DFT results

KNi2Ge2 (potassium nickel germanide) (I4/mmm)
functional: DFT (r2SCAN)
ρ_calc: 4.95 g/cc
cohesive energy: 3.75 eV atom⁻¹
Fermi-level density of states: 0.524 per eV per atom

CsPbF3 (cesium lead fluoride) (R3c)
functional: r²SCAN+rVV10
bulk modulus K: 37 GPa